| Compound | Space group | Method | Potential well depth ΔE of the polar state [meV atom⁻¹] | Barrier height ΔE for switching the polarization from +P to −P [meV atom⁻¹] |
|---|---|---|---|---|
| Ge₂P₂Se₆ | No. 7 | r²SCAN+rVV10, an upper bound | 8.0 | 43.8 |
| PbSnF₄ | No. 39 | r²SCAN+rVV10, an upper bound | 2.4 | 2.4 |
| K₂AgFeF₆ | No. 225 | r²SCAN+U | 0.0 | 0.0 |
| WOSBr | No. 5 | r²SCAN+rVV10 | 2.0 | 2.0 |